Crystal & Symmetry & Theory & Remark & Result \\
\hline
Pt$_{3}$Ni$_{2}$Au & P4/mmm, tetragonal & PBEsol+SOC & - & net moment 1.67 μB/formula unit \\
K2(IO3)(NO3) & R3 & DFT-r2SCAN & - & magnetic moment per formula unit 0.00 μB \\
CrCo4 & I4/m & rVV10 & doubtful & total spin moment per formula unit 3.87 μB \\
Mn$_{3}$Pd$_{12}$Pt & P4/mmm, tetragonal & DFT-r2SCAN & - & total spin moment 16.37 μB/formula unit \\
MnZn12 & Im-3 & DFT-PBEsol & another spin order may be lower & net moment 2.16 μB per formula unit \\
K4MgWN4 & I222 & DFT-r2SCAN & - & magnetic moment 0.00 μB/formula unit \\
Na$_{3}$AuSe$_{2}$ & R$\bar{3}$c, rhombohedral & r²SCAN+rVV10 & - & net magnetic moment 0.00 μB per formula unit \\
WMoO6 & P-6 & DFT-r2SCAN & - & total magnetic moment per formula unit 0.00 μB \\